Computed values

r2SCAN meta-GGA predicts that monoclinic Cu₂MgSe₃SiTe (space group Cm) has a unit cell volume (Z = 2) of 372.0 Å³ and a volume per atom of 23.25 Å³.
r2SCAN meta-GGA predicts that monoclinic BeLiN (space group P2₁/c) has a unit cell volume of 100.8 Å³ and a number of atoms in the cell of 12.
DFT (PBE) gives cubic Al₄As₃P (space group P4̄3m) a unit cell volume (8 atoms) of 182.8 Å³.
DFT (PBEsol) predicts that cubic BiLiPdRh (space group F4̄3m) has a unit cell volume (16 atoms) of 257.9 Å³ and a volume per atom of 16.12 Å³.
r2SCAN+rVV10 gives PS2 (space group P21) a unit cell volume of 534.0 Å³, a number of atoms in the cell of 24 and a volume per atom of 22.25 Å³.
HSE03 gives tetragonal NbZr (space group P4/nmm) a unit cell volume of 82.09 Å³ and a number of formula units Z of 2.
r2SCAN meta-GGA gives HgInPSe (space group R3m) a unit cell volume (hexagonal axes) of 329.1 Å³ and a number of formula units Z of 3.
optB88-vdW gives trigonal Al₃BrHg₃I₂S₃ (space group P31m) a unit cell volume (Z = 1) of 353.8 Å³ and a volume per atom of 29.48 Å³.